Calculated properties

Formula	Space group	Theory	Permittivity at 633 nm (ε1)	Permittivity at 633 nm (ε2)
Zr4GaGe	I422	DFT-r2SCAN	3.1	17